| Crystal | Space group | Method | Remark | Result |
|---|---|---|---|---|
| Mn5Co | Pmmm, No. 47 | SevenNet-l3i5 (machine-learned potential) | - | conventional cell volume (6 atoms) 65.21 Å³; volume per atom 10.87 Å³ |
| Mg8Zn2S8TeSe | Cm | r2SCAN meta-GGA | - | unit cell volume 928.8 Å³; number of formula units Z 2 |
| zinc-blende tin monocarbide | - | SCAN | - | conventional cell volume (8 atoms) 128.1 Å³ |
| PtAu3H | R3m, No. 160 | r2SCAN meta-GGA | - | unit cell volume (hexagonal axes) 218.2 Å³; number of formula units Z 3 |
| Cs4IrS3O | P1, No. 1 | SevenNet-0 (machine-learned potential) | not the ground state | unit cell volume (Z = 1) 305.4 Å³ |
| Au4H4SeS3 | Cm, No. 8 | r2SCAN+D3(BJ) | - | unit cell volume 445.7 Å³; number of atoms in the cell 24 |
| BaAu2P2 | P2_1/m, No. 11 | HSE06 hybrid DFT | - | unit-cell volume (Z = 2) 211.1 Å³ |
| P4S10 | R3 | r2SCAN+D4 | - | unit-cell volume (hexagonal axes) 1267 Å³; number of formula units Z 3 |
| Pt5AlSi | P4/mmm, No. 123 | MS-PBEl | - | unit cell volume (Z = 1) 103.8 Å³ |
| Mn2Fe3Al3 | Pmmm, No. 47 | r2SCAN meta-GGA | - | unit-cell volume (Z = 1) 102.6 Å³ |
| KTiF5 | Cmcm, No. 63 | GGA-PBE | - | volume of the conventional unit cell 483.6 Å³; number of atoms in the cell 28 |
| Mg4Sc6HfZr | I4/mmm | r2SCAN meta-GGA | - | unit cell volume 565.1 Å³; number of formula units Z 2; volume per atom 23.55 Å³ |
| ordered MoS0.5Se1.5 | P3m1, No. 156 | r2SCAN+rVV10 | - | cell volume (6 atoms) 120.0 Å³ |
| Be5Sb2Br4 | P31m | r2SCAN+rVV10 | - | unit-cell volume (Z = 1) 253.0 Å³ |
| ordered Ge0.25Si0.75 | P2/m, No. 10 | r2SCAN meta-GGA | - | unit cell volume 165.8 Å³; number of atoms in the cell 8 |
| LiSiBO4 | I-4 | r2SCAN meta-GGA | - | unit cell volume (Z = 2) 131.3 Å³ |
| C4H12Sn | Pnma, No. 62 | rVV10 | - | volume of the unit cell (68 atoms) 659.8 Å³; volume per atom 9.703 Å³ |
| BaSrPb | F-43m, No. 216 | PET-OMAD-S (machine-learned potential) | - | conventional cell volume (Z = 4) 550.6 Å³; volume per atom 45.88 Å³ |
| Na3Ca3AsSb2 | P-62m, No. 189 | r2SCAN meta-GGA | - | conventional cell volume (Z = 1) 246.5 Å³ |
| SbO(PO4) | C2/c, No. 15 | r2SCAN meta-GGA | - | cell volume (28 atoms) 348.9 Å³ |
| Cd2OSe | I-42d | r2SCANh | - | unit cell volume 345.5 Å³; number of atoms in the cell 16; volume per atom 21.59 Å³ |
| Ni2Mn8N9 | Cmmm | r2SCAN meta-GGA | - | unit cell volume 353.0 Å³; number of atoms in the cell 38 |
| δ′-LiAl3 | - | GGA-PBEsol | - | volume of the unit cell (4 atoms) 64.45 Å³ |
| InB3N4 | C2/m | vdW-DF2 | - | volume of the conventional unit cell (32 atoms) 382.2 Å³ |